Simulation summary

* CoPtSe4, Al-on-Co substitution in a sheet, substitution level 1/6: HSEsol work function φ 6.10 eV
* (1 1 0)-oriented cubic Cu6GaO8 surface (space group Fm-3m), terminated by a half-occupied layer of O, with a half-occupied layer of Cu, a half-occupied layer of O and Cu2GaO4 beneath: r²SCAN work function φ 5.36 eV
* Sc4Pd2CuGa (space group R-3m), (11-20) surface, ending in Sc4Pd2CuGa over Sc4Pd2CuGa: r²SCAN work function φ 3.67 eV
* (1 0 0)-oriented tetragonal Zr2TiZn3 surface (space group P4/mmm), terminated by 3 Zn, with Zr2Ti beneath: r²SCAN work function φ 4.25 eV
* LaCu7O12 (space group Im-3), (110) surface, ending in 2 O over O: r²SCAN work function φ 6.16 eV
* (1 1 0)-oriented tetragonal CoNi3Cu2 surface (space group P4mm), 7.0 Å thin film: r²SCAN work function φ 4.62 eV
* (0001)-oriented hexagonal YZnAl surface (space group P63/mmc), ZnAl-terminated, with Y beneath: r²SCAN work function φ 4.30 eV
* (1 1 0)-oriented cubic YNi4In surface (space group F-43m), YNi2In-terminated, with 2 Ni beneath: r²SCAN work function φ 3.60 eV
* Y5Al3C4 (space group P4/mbm), (210) surface, ending in Y over Y and YAlC2: r²SCAN work function φ 2.90 eV
* (1 0 1)-oriented tetragonal HfMoN surface (space group P4/nmm), 8.8 Å thin film: GGA-PBEsol work function φ 4.27 eV
* (0 1 0)-oriented monoclinic Sr7Ru4O19 surface (space group C2/m), terminated by a half-occupied layer of O, with Sr7Ru4O7, 12 O and Sr7Ru4O7 beneath: r²SCAN work function φ 5.27 eV
* (1 1 0)-oriented tetragonal RuSn2 surface (space group I4/mcm), terminated by a half-occupied layer of Sn, with Sn beneath: r²SCAN work function φ 4.40 eV
* (01-12)-oriented rhombohedral ZrTi3Sb4 surface (space group R3), Sb-terminated, with TiSb beneath: r²SCAN work function φ 4.40 eV
* (2 1 0)-oriented A15 W3Si surface: r²SCAN work function φ 4.60 eV
* WReC2 (space group P63/mmc), (21-30) surface: r²SCAN work function φ 4.61 eV
* (11-22)-oriented hexagonal Hf5Ge3C surface (space group P63/mcm): r²SCAN work function φ 3.80 eV